## TaRuCoAl9 (space group R3)
r2SCAN results
remark: doubtful: it includes the strain energy of another functional's geometry
formation energy: -0.3 eV/atom

## WMoS4 (space group P-3m1)
HSE06+SOC results
Seebeck coefficient at zero doping and 900 K with 1/τ(E) ∝ DOS(E): 514 μV/K

## KAgC2 (space group P4/mmm, No. 123)
r2SCAN results
distance between nearest carbon atoms: 1.24 angstrom
nearest-neighbour Ag–C distance: 2.03 angstrom
nearest-neighbour K–C distance: 3.07 angstrom

## SrRh2(SeO3)4 (space group P2/m)
r²SCAN shifted to the HSE06 gap results
zero-frequency electronic refractive index: 2.04
clamped-ion dielectric permittivity ε(∞): 4.17
index of refraction n for 589 nm light: 2.10
Δn (long-wavelength limit): 0.071
optical anisotropy Δn (589 nm): 0.073
Vd: 24

## NbAs2(001) [C2/m] on a Si3N4(10-10) [P31c] substrate
r²SCAN+rVV10 with HSE06 band edges results
remark: this method failed a lab check: a barrier's change between two metals on one substrate
n-type Schottky barrier height: 3.67 eV
p-type Schottky barrier height: 2.47 eV

## RbAg2ICl6 (space group P1, No. 1)
r²SCAN+rVV10 results
rubidium electric field gradient (Vzz): -3.54 ×10²¹ V/m²
asymmetry parameter of the electric field gradient at Rb: 0.37
Rb quadrupolar coupling constant CQ (absolute value): 11.4 MHz
frequency of the uppermost Rb NQR line: 5.85 MHz
iodine electric field gradient (Vzz): -168 ×10²¹ V/m²
asymmetry parameter of the electric field gradient at I: 0.04

## K2YPuS4 (space group P2/m, No. 10)
r²SCAN+rVV10 results
volume: 26 Å^3/atom

## Ti6SiC4 (space group Cmcm, No. 63)
r2SCAN results
mean interband contribution to Im ε between 800 and 2500 nm: 26.4
⟨σ_abs⟩/V over the 700–1350 nm band for a small sphere in H₂O: 5.3 μm² per μm³
⟨σ_abs⟩/V over the 400–700 nm band for a small sphere in H₂O: 11.8 μm² per μm³